Formula; Theory; Remark; Result
amorphous Ge44As24Se32; r2SCAN+rVV10; "a learned potential made the glass; this method failed its lab check; its conductivities tend to be low"; vibrational thermal conductivity at 600 K in the Allen–Feldman model 0.222 W/m-K
non-crystalline ZrHfNbYOx (Zr:Hf:Nb:Y = 36:26:23:15); r2SCAN+rVV10; "a learned potential made the glass; this method failed its lab check; its conductivities tend to be low"; vibrational thermal conductivity at 600 K in the Allen–Feldman model 1.09 W/m-K
non-crystalline Si2B3 (2.282 g/cc); r2SCAN+rVV10; "a learned potential made the glass; this method failed its lab check; its conductivities tend to be low"; "vibrational thermal conductivity at 100 K in the Allen–Feldman model 0.403 W/m-K; vibrational thermal conductivity at 150 K in the Allen–Feldman model 0.578 W/m-K; vibrational thermal conductivity at 200 K in the Allen–Feldman model 0.688 W/m-K; vibrational thermal conductivity at 250 K in the Allen–Feldman model 0.757 W/m-K; vibrational thermal conductivity at 400 K in the Allen–Feldman model 0.856 W/m-K; vibrational thermal conductivity at 500 K in the Allen–Feldman model 0.884 W/m-K"
amorphous Zn56Sn24Ga20 oxide; r2SCAN+rVV10; "a learned potential made the glass; this method failed its lab check; its conductivities tend to be low"; vibrational thermal conductivity at 600 K in the Allen–Feldman model 0.898 W/m-K